Simulation summary

With G0W0+BSE, we obtain for monoclinic GaTaO4 (space group C2/m, #12) (constrained to the InTaO4 lattice) an E_B of the lowest-lying direct exciton of 0.623 eV, an energy of the lowest optically active exciton of 4.931 eV and a refractive index at 589 nm including excitonic effects of 2.115.
Calculations on CaMg3Ga4 (space group P4/mmm) with r²SCAN yield an absorptive part of the interband relative permittivity at 3 eV of 12 and an absorptive part of the interband relative permittivity at 5 eV of 3.8.
Calculations on LiInMo2O8 (space group C2/c) with r²SCAN yield a calculated V(∂E_g^dir/∂V) of -0.75 eV and a bulk modulus (K) of 121 GPa.
Calculations on tetragonal CaNiAgSi2 (space group I-4m2, #119) with PBEsol yield a mean density of states in a window of roughly ±0.2 eV centred on E_F of 0.525 states/eV per atom, a G_Hill of 48.59 GPa, a VRH-averaged elastic modulus E of 126.2 GPa, an elastic stiffness constant C11 of 163.9 GPa, an elastic stiffness constant C12 of 54.94 GPa and an elastic stiffness constant C13 of 83.05 GPa.
With r2SCAN+U, we obtain for SrMgNiF6 (space group P-31c) a C11 of 123 GPa, a C12 of 61.8 GPa, a C13 of 58.1 GPa, a C33 of 92.1 GPa, a C44 of 42.2 GPa and a C15 of 14.1 GPa.
Calculations on amorphous SiO2-B2O3-P2O5-GeO2 (14.3 mol% B2O3, 9.9 mol% P2O5 and 6.2 mol% GeO2, balance SiO2) with r2SCAN with HSE06's shift (remark: a learned potential made the glass) yield a calculated Tauc optical gap of 6.784 eV and a n at 633 nm of 1.472.
With r²SCAN, we obtain for rhombohedral CsHo2Te3 (space group R3m, #160) (remark: 4f moments left out) a magnetization M of 0.0 μB per atom.
Calculations on monoclinic Y3Ta2NbO12 (space group C2/c, #15) with r²SCAN yield a bulk modulus B of 159 GPa.